Calculated properties

YbRu2Ge2 (I4/mmm), Yb 4d core level, reference: fcc ytterbium, in space group 225 / r²SCAN / ΔBE: 0.82 eV / initial-state contribution to the core-level shift: 0.27 eV / screening correction to the initial-state core-level shift: 0.55 eV
SrMnSbF (P4/nmm, No. 129), F 1s, reference: LiF, in space group 225 / r²SCAN / ΔBE: 3.67 eV / initial-state contribution to the core-level shift: 5.40 eV / screening correction to the initial-state core-level shift: -1.73 eV